Computed values

YNiSb (P63/mmc) by DFT-r2SCAN -> absorption of a small sphere in water (400 to 700 nm) 18 μm²/μm³, absorption of a small sphere in water (700 to 1350 nm) 6.0 μm²/μm³
V2CoIr2CuAl2 (P-4m2) by DFT-r2SCAN -> absorption of a small sphere in water (400 to 700 nm) 8.9 μm²/μm³, absorption of a small sphere in water (700 to 1350 nm) 4.3 μm²/μm³
Ga3Zn3CuPd2 (P-62m, no. 189) by DFT-r2SCAN -> absorption of a small sphere in water (400 to 700 nm) 12 μm²/μm³, absorption of a small sphere in water (700 to 1350 nm) 3.7 μm²/μm³
AlIrCoNb (F-43m, no. 216) by DFT-r2SCAN -> absorption of a small sphere in water (400 to 700 nm) 5.8 μm²/μm³, absorption of a small sphere in water (700 to 1350 nm) 1.3 μm²/μm³